{"formula": "TiSn9O20", "sg": "C2/m", "case": "Pm on Sn's site, site 4i at 0.2 0 0.2", "xc": "r2SCAN with HSE06 band edges", "remark": "further charges may be stable; 4f levels left out", "(0/−) CTL above the VBM [eV]": 0.84, "(0/−) CTL below the CBM [eV]": 2.43}
{"formula": "In2 Mg6 N1", "sg": "Fm-3m", "case": "neutral In antisite on the N site (In_N), 72-atom cell, from the pure elements", "xc": "PET-OMAD-S (machine-learned potential)", "E_f [eV]": 3.91}
{"formula": "Au1 Ba3 Pt1", "sg": "C2/m", "xc": "r2SCAN", "daylight transmission at 10 nm thickness [%]": 59, "width of the energy range where the principal components of Re ε differ in sign [eV]": 0.00, "avg. Im ε_inter for λ from 800 to 2500 nm": 26}
{"formula": "Mg1 Ni1 O7 P2", "sg": "P-1", "xc": "r2SCAN+U", "remark": "without LO-TO splitting", "highest optical phonon frequency at Γ [cm-1]": 1174}
{"formula": "PtS", "sg": "P42/mmc", "xc": "r2SCAN", "incompressibility [GPa]": 144}
{"formula": "Rh3 Si2 Y1", "sg": "P6/mmm", "xc": "r2SCAN", "calculated band-gap energy [eV]": 0.00}
{"formula": "CaGd2O4", "sg": "Cmcm", "xc": "r2SCAN", "average Bader volume per Ca atom [Å^3]": 12.4, "average Bader volume per Gd atom [Å^3]": 14.6, "average Bader volume per O atom [Å^3]": 15.3}
{"formula": "Pt1 Rh2 Zn3", "sg": "P-3m1", "xc": "r2SCAN", "formation energy per atom [eV/atom]": -0.54}
{"formula": "Hf1 Se3", "sg": "P2_1/m", "xc": "r2SCAN+SOC", "remark": "The undoped crystal's own electrons and holes change the coefficient by 10 μV/K or more up to 10¹⁹ per cm³ at 600 K and up to 10²⁰ at 900 K, and the second set's often at heavier doping and lower temperature too. Those values, of which some even have their sign reversed, hang on the gap, and on giving electrons and holes the same relaxation time. r2SCAN usually makes a gap too narrow. HSE06 gives these bands a gap of 0.79 eV", "S (undoped, 300 K) [uV/K]": -275, "S (undoped, 600 K) [uV/K]": -231, "S (undoped, 900 K) [uV/K]": -209}
{"formula": "Ga1 N2 Sn1 V4", "sg": "P-6m2", "xc": "r2SCAN", "N_3d(EF) of V in states/(eV·V atom)": 0.86, "N_4s(EF) of Ga in states/(eV·Ga atom)": 0.012, "N_4p(EF) of Ga in states/(eV·Ga atom)": 0.14, "N_5s(EF) of Sn in states/(eV·Sn atom)": 0.018, "N_5p(EF) of Sn in states/(eV·Sn atom)": 0.15, "N_2p(EF) of N in states/(eV·N atom)": 0.11}
{"formula": "Ag2TiTeO6", "sg": "R3", "xc": "r2SCAN", "Fröhlich α (electrons)": 1.46, "polaron binding energy for electrons [meV]": 81, "electron polaron mass [m_0]": 0.63, "Fröhlich coupling constant α for holes": 3.42, "stabilisation energy of the hole polaron [meV]": 204}
{"formula": "Sn1 Te2 Y3", "sg": "Immm", "xc": "r2SCAN+rVV10", "colour parameter L*": 67, "a*": 0.00, "b* (CIELAB color)": 2, "colour coordinate C* (CIELAB)": 2}
{"formula": "SiGe3 with an a-Dy0.6Si0.4O1.7 overlayer", "xc": "r2SCAN", "remark": "a learned potential made the glass; this method failed its lab check", "mass density of the insulator [g/cm3]": 6.035, "gate dielectric optical permittivity ε_opt": 3.148}
{"formula": "Pd3Si", "sg": "Pm-3m", "case": "on the lattice of Ni3Si", "xc": "HSE06", "calculated band-gap energy [eV]": 0.00}
{"formula": "ordered TiGe0.5Si1.5", "sg": "C222_1", "case": "at 600 K", "xc": "r2SCAN", "third-order force as a percentage of the second-order force for classical thermal displacements": 21, "% of heat-carrying phonon scattering from 4ph processes": 9, "percentage contribution of tunneling to thermal conductivity": 6}
{"formula": "Ge2 Ir1 Sc1", "sg": "Immm", "xc": "r2SCAN", "Fermi-level density of states [per eV per atom]": 0.34}
{"formula": "Ca2CdAsBi", "sg": "Cmc21", "case": "(110) surface, 8.6 Å film", "xc": "PBEsol", "valence band maximum below the vacuum level [eV]": 3.15}
{"formula": "Ag2 Be1 Sn1 Te4", "sg": "I-42m", "case": "mobile electrons", "xc": "r2SCAN+SOC", "remark": "The undoped crystal's own electrons and holes change the coefficient by 10 μV/K or more up to 10²⁰ per cm³ at 300 K, up to 10²⁰ at 600 K and up to 10²⁰ at 900 K, and the second set's often at heavier doping and lower temperature too. Those values hang on the overlap, and on giving electrons and holes the same relaxation time. r2SCAN can close a real gap", "(PF/τ)_max (300 K) [×10¹⁰ W/(m K² s)]": 4.3, "(PF/τ)_max (600 K) [×10¹⁰ W/(m K² s)]": 16, "(PF/τ)_max (900 K) [×10¹⁰ W/(m K² s)]": 30}
{"formula": "Bi2 Cs2 S1 Y2", "sg": "I4/mmm", "xc": "r2SCAN+rVV10", "zz component of the Bi electric-field-gradient tensor in its principal axis system [×10²¹ V/m²]": -10.9, "EFG asymmetry parameter η at the Bi site": 0.00, "absolute value of the nuclear quadrupole coupling constant of bismuth [MHz]": 112, "highest pure quadrupole resonance frequency of bismuth [MHz]": 18.6, "zz component of the S electric-field-gradient tensor in its principal axis system [×10²¹ V/m²]": 0.28, "EFG asymmetry parameter η at the S site": 0.00}
{"formula": "NbRu5", "sg": "P-62m", "xc": "PBEsol", "lowest zone-center optical phonon frequency (negative if imaginary) [cm-1]": 162.1, "300 K lattice-scattering resistivity in the basal plane [μΩ cm]": 30.38, "phonon-induced electrical resistivity in the c direction at 300 K [μΩ cm]": 19.63, "electron-phonon coupling parameter": 0.619, "conduction-electron mean free path at 300 K [nm]": 3.389}
{"formula": "Mg1 S4 Sc2", "sg": "Fd-3m", "xc": "r2SCAN", "Mg-projected ⟨ωph⟩ [cm-1]": 248, "Sc-projected ⟨ωph⟩ [cm-1]": 210, "S-projected ⟨ωph⟩ [cm-1]": 240}
{"formula": "In2S", "sg": "P-3m1", "case": "(02-21) surface", "xc": "r2SCAN", "γ_surf [J m⁻²]": 0.19}
{"formula": "Ba1 Ga4", "sg": "I4/mmm", "xc": "r2SCAN", "formation energy per atom [eV/atom]": -0.51}
{"formula": "Rh4 Sc1 Sn3", "sg": "I4/mmm", "xc": "r2SCAN", "unscreened Drude ħω_p [eV]": 3.24, "lowest bare plasma energy over all polarisations [eV]": 2.94, "ħω of the lowest plasmon [eV]": 16.86, "percentage of solar radiation absorbed by an opaque slab [%]": 47, "daylight transmission at 10 nm thickness [%]": 29, "width of the energy range where the principal components of Re ε differ in sign [eV]": 0.00}